Pb3HgS2Se2 (Cm, monoclinic) / PBE / conventional cell volume 541.4 Å³ / number of formula units Z 2
Gd2CN2O2 (P-3m1, trigonal) / CHGNet 0.3.0 (machine-learned potential) / cell volume V (Z = 1) 103.5 Å³
Ni4MgSb (C2/m, monoclinic) / SOGGA / unit cell volume (Z = 2) 152.0 Å³ / volume per atom 12.66 Å³
ZrWCoSi2 (F222, orthorhombic) / HSE06 (remark: doubtful) / unit cell volume (Z = 4) 306.6 Å³